First-principles data

1. Al2In3P4Sb (Imm2): DFT (r2SCAN) mean electron mass 0.16 m_e
2. Zr4O5N2 (I4cm), holes: r2SCAN+SOC Seebeck coefficient at 300 K (doping 1e+18 per cm³) 668 μV/K, Seebeck coefficient at 300 K (doping 1e+19 per cm³) 470 μV/K, Seebeck coefficient at 300 K (doping 1e+20 per cm³) 275 μV/K, Seebeck coefficient at 300 K (doping 1e+21 per cm³) 100 μV/K
3. AgPt2Pd9 (P4/mmm): DFT (r2SCAN) field gradient Vzz (Ag) 0.99 ×10²¹ V/m², field gradient's asymmetry (Ag) 0.00
4. NiAs-type vanadium phosphide (P63/mmc): DFT (r2SCAN) reflectance (450 nm) 45 %, reflectance (550 nm) 47 %, reflectance (633 nm) 51 %, reflectance (650 nm) 52 %
5. Sn3O4 (P42/mbc), C on O's site, site 8h at 0.1 0.62 0, in the growth that favours it most: r2SCAN with HSE06 band edges (remark: further charges may be stable) formation energy with Fermi level at valence band top (charge 0) 3.75 eV, formation energy with Fermi level at valence band top (charge -1) 4.50 eV, formation energy with Fermi level at valence band top (charge -2) 5.91 eV
6. IrLaRa2O6 (Fm-3m): DFT (r2SCAN) states at the Fermi level 0.33 per eV per atom
7. Rh3TaGe3 (Pnma): DFT (r2SCAN) volume 16.0 Å³/atom
8. InSb3Se6 (R3m): Boltzmann equation in r2SCAN+rVV10 mean width of the phonons, as a share of their frequency, at 300 K by the Boltzmann equation in r2SCAN 9.55 %
9. LiYGa4 (P-6m2), electrons: HSE06+SOC highest power factor over relaxation time (300 K) 9.6 ×10¹⁰ W/(m K² s), highest power factor over relaxation time (600 K) 30 ×10¹⁰ W/(m K² s), highest power factor over relaxation time (900 K) 53 ×10¹⁰ W/(m K² s)
10. Cu3Pb (R-3m): MS-B86bl (remark: doubtful: it includes the strain energy of another functional's geometry) energy of formation 0.13 eV/atom
11. AuSbAs2 (C2/m): DFT (r2SCAN) resistivity times mean free path along worst axis 17.5 ×10⁻¹⁶ Ω m²
12. TaAg3Se2Te2 (Cmm2), neutral Se on the Ag site (site 1 of 2), supercell size: 32 atoms: DFT-PBEsol mean outward shift of the defect site's first shell of neighbours 0.179 Å, largest shift of a host atom 1.304 Å